DFT results

r2SCAN+rVV10 predicts that C11H9NO4 in P-1 has a Vzz at the N nucleus of -6.35 ×10²¹ V/m², an EFG asymmetry parameter η at the N site of 0.13, a magnitude of the N quadrupole coupling constant of 3.14 MHz and a highest zero-field quadrupole resonance frequency of the N nuclei of 2.46 MHz.